Simulation summary

With r²SCAN, we obtain for rhombohedral SrTiF₆ in #166 (-1.5% biaxial strain parallel to (0001)) a lowest ω_opt(Γ) (< 0 if imaginary) of -63.15 1/cm, a direction-averaged optical dielectric constant of 2.548, a long-wavelength refractive index n∞ averaged over polarisation directions of 1.596 and an optical anisotropy Δn (ne − no) of 0.038.
Calculations on rhombohedral Na₃MnH₆ in #148 with HSE yield a lowest ω_opt(Γ) (< 0 if imaginary) of -156.1 1/cm.
Calculations on SbO2At in Cmcm (-1% biaxial strain in the (001) plane) with r2SCAN+D3(BJ) yield a lowest ω_opt(Γ) (< 0 if imaginary) of -31.42 1/cm.
With GGA-PBEsol, we obtain for Y2SbTe in R-3m a lowest ω_opt(Γ) (< 0 if imaginary) of 119.2 1/cm, a phonon-limited basal-plane resistivity at 300 K of 20.51 uOhm cm, a c-axis resistivity due to electron-phonon scattering at 300 K of 21.69 uOhm cm, a λe-ph of 0.300 and a mean free path le of conduction electrons at 300 K of 8.793 nm.
Calculations on hexagonal Ti₄ZnInN₂ in #187 (under uniaxial strain of -1% in the [11̄00] direction) with GGA-PBEsol yield a lowest ω_opt(Γ) (< 0 if imaginary) of 78.46 1/cm.
Calculations on rhombohedral HgCdSeTe in #160 with PET-OMat-S (machine-learned potential) yield a lowest ω_opt(Γ) (< 0 if imaginary) of 22.04 1/cm.
Calculations on Mn5Si in Cmmm with GGA-PBEsol yield a lowest ω_opt(Γ) (< 0 if imaginary) of 120.3 1/cm.
With r²SCAN, we obtain for triclinic Ba₂Ga₂TaNbO₁₀ in #2 a lowest ω_opt(Γ) (< 0 if imaginary) of 66.75 1/cm, a direction-averaged optical dielectric constant of 4.185 and a long-wavelength refractive index n∞ averaged over polarisation directions of 2.046.